DFT results

Within r²SCAN, B2 La3 N3 (P2/m, #10) (remark: another defect is cheaper) is found to have an energy of the cheapest swap of two unlike atoms of 6.56 eV.
Within r²SCAN+rVV10, As2 Ba2 Sn1 (P2₁/c, #14) (elements: metals) is found to have an energy of the cheapest swap of two unlike atoms of 1.09 eV.
Co1 H2 Hf1 (Cmcm, #63) (elements: metals) was studied in r²SCAN, where its energy of the cheapest swap of two unlike atoms equals 3.72 eV.